Calculated properties

compound  symmetry  system  functional  remark  result
BeCO$_{3}$  #152  -  r2SCAN+rVV10  -  bulk modulus 100 GPa
AgNO$_{3}$  #167  lattice fixed to that of NaNO$_{3}$  PBE+D3  -  computed band gap 1.59 eV
BiSbSTe$_{2}$  #160  2D sheet, number of layers: 2  PET-OMat-S+D3(BJ) (machine-learned potential)  -  cleavage energy 0.42 J/m²
La$_{3}$Cd$_{2}$C  #213  -  r2SCAN, from the Fermi surface  -  mean plasma frequency 1.96 eV
ordered In$_{0.75}$Ga$_{0.25}$As$_{0.5}$P$_{0.5}$  #115  -  DFT-PBE  -  volume 26.5 Å³ per atom
LiBGeO$_{4}$  #82  -  GW (G₀W₀@PBE)  -  computed band gap 7.52 eV
MgTiTe$_{2}$  #164  -  DFT-r2SCAN  -  energy of formation -0.85 eV per atom
Cu5Mn4F18  P21/c  -  DFT-r2SCAN  the magnetic order is undecided  largest atomic moment 4.08 μB; magnetisation 0.54 T; lead of parallel spins over the best other order -62 meV per magnetic atom